Simulation summary

compound	symmetry	functional	result
Ge1 Ni1 O6 Y2	P21/c	r²SCAN+U	calculated hydrostatic deformation potential of the lowest direct gap (dE/d ln V) -1.62 eV; log-log slope of magnetic moment versus volume 0.00; inverse volume compressibility 193 GPa
Cu3 Se3 Y1	R-3	r²SCAN	calculated hydrostatic deformation potential of the lowest direct gap (dE/d ln V) -2.70 eV; inverse volume compressibility 67.2 GPa
hexagonal LiZnSb	-	r²SCAN	calculated hydrostatic deformation potential of the lowest direct gap (dE/d ln V) -0.61 eV; inverse volume compressibility 51.2 GPa
Ag4 Cd1 S7 Si2	Cc	r²SCAN	calculated hydrostatic deformation potential of the lowest direct gap (dE/d ln V) -2.91 eV; inverse volume compressibility 50.8 GPa